Computed values

Calculations on strontium oxide (SrO) [P63/mmc, No. 194] (gap: G0W0) with G0W0 from r2SCAN yield a calculated G0W0 direct quasiparticle gap of 5.79 eV.
Calculations on Ca2Al3O6 [I-43m, No. 217] (gap: G0W0) with G0W0 from r2SCAN yield a calculated G0W0 direct quasiparticle gap of 2.71 eV.